Computed values

BaGd2Si3O10 in P21/m by r2SCAN → E(VB) − E(VB−1) in the spin channel of the valence-band maximum 0.00 eV
HgCr₂(P₂O₇)₂ in P1̄, No. 2 by r2SCAN+U → E(VB) − E(VB−1) in the spin channel of the valence-band maximum 0.30 eV
BaAg(SO₄)₂ in C2/m, No. 12 by r2SCAN → E(VB) − E(VB−1) in the spin channel of the valence-band maximum 0.13 eV
Ag₂ZnZr₂F₁₄ in C2/m, No. 12 by r2SCAN → E(VB) − E(VB−1) in the spin channel of the valence-band maximum 0.09 eV
OsBr2Cl2 in Cmmm by r2SCAN+rVV10 → E(VB) − E(VB−1) in the spin channel of the valence-band maximum 0.30 eV
CmIO₅ in C2/c, No. 15 by r2SCAN → E(VB) − E(VB−1) in the spin channel of the valence-band maximum 0.02 eV
SrMnSi₄O₁₀ in P4/ncc, No. 130 by r2SCAN+U → E(VB) − E(VB−1) in the spin channel of the valence-band maximum 0.00 eV
BiFe(BO₃)₂ in R3̄, No. 148 by r2SCAN+U → E(VB) − E(VB−1) in the spin channel of the valence-band maximum 0.19 eV
Mg14MnCrO16 in Pmmm by r2SCAN+U → E(VB) − E(VB−1) in the spin channel of the valence-band maximum 0.27 eV
MgMn₄O₈ in R3̄m, No. 166 by r2SCAN+U → E(VB) − E(VB−1) in the spin channel of the valence-band maximum 0.49 eV
Rb2CeNpN4 in P2/m by r2SCAN → E(VB) − E(VB−1) in the spin channel of the valence-band maximum 0.28 eV
Na₃SrEu₂BiSb₂ in Amm2, No. 38 by r2SCAN+rVV10 → E(VB) − E(VB−1) in the spin channel of the valence-band maximum 0.02 eV
NaCeMoO4 in Imma by r2SCAN+U → E(VB) − E(VB−1) in the spin channel of the valence-band maximum 0.11 eV
Li₃CrH₂O₂ in Cmmm, No. 65 by r2SCAN → E(VB) − E(VB−1) in the spin channel of the valence-band maximum 0.34 eV
RbTl₂PuF₆ in P2₁/c, No. 14 by r2SCAN → E(VB) − E(VB−1) in the spin channel of the valence-band maximum 0.00 eV
Ac₂AlVO₆ in C2/m, No. 12 by r2SCAN+U → E(VB) − E(VB−1) in the spin channel of the valence-band maximum 0.00 eV
AmIF in P4/nmm by r2SCAN+rVV10 → E(VB) − E(VB−1) in the spin channel of the valence-band maximum 0.00 eV
Mn₅(AsO₄)₃Cl in P6₃/m, No. 176 by r2SCAN+U → E(VB) − E(VB−1) in the spin channel of the valence-band maximum 0.17 eV
KCa₂CeBr₈ in P2/m, No. 10 by r2SCAN+U → E(VB) − E(VB−1) in the spin channel of the valence-band maximum 0.92 eV, separation of the valence-band edges of the two spin channels 0.92 eV
C₁₅H₁₀MnO₇ in C2/c, No. 15 by r2SCAN+rVV10 → E(VB) − E(VB−1) in the spin channel of the valence-band maximum 0.12 eV
Li₃CoO₃ in P1̄, No. 2 by r2SCAN+U → E(VB) − E(VB−1) in the spin channel of the valence-band maximum 0.29 eV
C₃H₄Cl₂CuN₂S in P2₁/c, No. 14 by r2SCAN+rVV10 → E(VB) − E(VB−1) in the spin channel of the valence-band maximum 0.00 eV
Cs₂RuBr₂F₄ in Fmmm, No. 69 by r2SCAN+rVV10 → E(VB) − E(VB−1) in the spin channel of the valence-band maximum 0.59 eV
Rb₃MnCl₅ in I4/mcm, No. 140 by r2SCAN+U+rVV10 → E(VB) − E(VB−1) in the spin channel of the valence-band maximum 0.00 eV
KMnBrCl₂ in P4/mmm, No. 123 by r2SCAN+U+rVV10 → E(VB) − E(VB−1) in the spin channel of the valence-band maximum 0.00 eV
ZnFe₂Cl₈ in C2/m, No. 12 by r2SCAN+U+rVV10 → E(VB) − E(VB−1) in the spin channel of the valence-band maximum 0.01 eV
Ba₂MnZrS₅ in Cmc2₁, No. 36 by r2SCAN+rVV10 → E(VB) − E(VB−1) in the spin channel of the valence-band maximum 0.00 eV
Na₃BiNp₂Se₆ in C2/m, No. 12 by r2SCAN+rVV10 → E(VB) − E(VB−1) in the spin channel of the valence-band maximum 0.00 eV
Ca₃Fe₂TiO₈ in P2₁, No. 4 by r2SCAN+U → E(VB) − E(VB−1) in the spin channel of the valence-band maximum 0.01 eV
AgPdF₄ in C2/c, No. 15 by r2SCAN → E(VB) − E(VB−1) in the spin channel of the valence-band maximum 0.00 eV
Na6OsO6 in R-3 by r2SCAN → E(VB) − E(VB−1) in the spin channel of the valence-band maximum 0.01 eV
YbGeF7 in P21 by r2SCAN → E(VB) − E(VB−1) in the spin channel of the valence-band maximum 0.00 eV, separation of the valence-band edges of the two spin channels 0.94 eV